Computed values

## Zr4C2NO (space group P2/m)
PBEsol results
volume of the conventional unit cell: 98.39 Å³
number of formula units Z: 1

## KNa2YCl6 (space group R3)
LDA results
unit cell volume (hexagonal axes): 772.9 Å³
number of atoms in the cell: 30

## Cu3MgV4O14 (space group P1)
r2SCAN results
conventional cell volume (22 atoms): 293.0 Å³

## AlB2-type ZrB2
r2SCAN results
cell volume: 30.85 Å³
number of atoms in the cell: 3

## BaZnBi2 (space group I4/mmm)
r²SCAN+rVV10 results
unit cell volume: 505.4 Å³
number of atoms in the cell: 16

## Na2Al2O(BO3)2 (space group P-31c)
r2SCAN results
unit-cell volume: 306.5 Å³
number of atoms in the cell: 26

## Zr6CuIn (space group Pm-3)
vdW-DF-cx results
unit cell volume: 165.2 Å³
number of formula units Z: 1

## CaIr2Ga2 (space group P4/mbm)
PET-MAD-S 1.6 (machine-learned potential) results
unit cell volume (10 atoms): 161.2 Å³

## MnCrO4 (space group Cmcm)
r²SCAN+U results
cell volume: 303.8 Å³
number of atoms in the cell: 24

## TlSbPBr (space group R3m)
CHGNet 0.3.0 (machine-learned potential) results
volume of the conventional unit cell (hexagonal axes, 12 atoms): 362.3 Å³

## NaCl-type InTe
PBE results
unit cell volume: 248.5 Å³
number of atoms in the cell: 8

## Ba3FeRuO7 (space group I4mm)
r²SCAN+U results
unit-cell volume (24 atoms): 349.9 Å³

## Ba3GaN (space group Pnma)
r2SCAN results
volume of the unit cell (20 atoms): 667.6 Å³

## NaYIn2I6 (space group R3)
r2SCAN results
volume of the unit cell (hexagonal axes): 1293 Å³
number of atoms in the cell: 30

## ordered CaZr0.5Ti0.5O3 (space group P4/mmm)
PBEsol results
unit cell volume (10 atoms): 125.4 Å³

## Hf2Co3Zn (space group P-3m1)
PBEsol results
unit cell volume: 164.1 Å³
number of formula units Z: 2

## Ag3TeBr (space group Cc)
PBE results
unit cell volume (20 atoms): 534.0 Å³

## Hf3ZrN4 (space group Pm-3m)
PBEsol results
volume of the conventional unit cell (8 atoms): 91.50 Å³

## Co4RuAl3 (space group P4mm)
PBEsol results
unit cell volume: 95.72 Å³
number of atoms in the cell: 8

## BaSiF6 (space group R-3m)
r2SCAN results
volume of the unit cell (hexagonal axes): 313.4 Å³
number of formula units Z: 3

## Ba2ZnP2 (space group Ibam)
r²SCAN+rVV10 results
unit cell volume: 565.0 Å³
number of formula units Z: 4

## Ca6SiGeN6 (space group R3)
PBEsol results
unit cell volume (hexagonal axes): 652.5 Å³
number of formula units Z: 3

## Ag2HfAs2 (space group P-3m1)
r2SCAN results
unit-cell volume: 100.2 Å³
number of atoms in the cell: 5

## TlOCl (space group Pmmn)
HSE06+D3 results
unit cell volume: 127.9 Å³
number of atoms in the cell: 6

## Gd2O2Se (space group P-3m1)
PBE results
cell volume V (Z = 1): 91.37 Å³
volume per atom: 18.27 Å³

## GaGeAsSe (space group P-3m1)
r²SCAN+rVV10 results
unit cell volume (Z = 2): 195.5 Å³

## LaYRu6Si4 (space group Pmmm)
PET-OMat-S (machine-learned potential) results
volume of the conventional unit cell (Z = 1): 198.4 Å³

## C21H12OSe2 (space group P2/c)
r²SCAN+D3(BJ) results
remark: doubtful: the cells may differ in a second way, such as a distortion that only some of them made, so their differences needn't come from the stated change
unit-cell volume: 762.3 Å³
number of formula units Z: 2

## Ba5Sr2Nb3O15 (space group I4)
r2SCAN results
volume of the conventional unit cell: 1564 Å³
number of atoms in the cell: 100

## Mg3AlB6O (space group R3m)
r2SCAN results
unit cell volume (hexagonal axes): 303.6 Å³
number of atoms in the cell: 33

## TiTe2 (space group P63mc)
r²SCAN+rVV10 results
cell volume V: 166.8 Å³
number of formula units Z: 2
volume per atom: 27.79 Å³

## In3Cl2I (space group P-6m2)
PBE results
conventional cell volume (6 atoms): 219.5 Å³